{"formula": "CCu3Zr3 (110) surface", "sg": "Fd-3m", "xc": "r²SCAN", "WF [eV]": 3.51}
{"formula": "Co2PuSi2 (001) surface", "sg": "I4/mmm", "case": "top layer Pu, then Si", "xc": "r²SCAN", "WF [eV]": 2.62}
{"formula": "hexagonal MoP (10-11) surface", "case": "top layer Mo, then P", "xc": "r²SCAN", "WF [eV]": 4.33}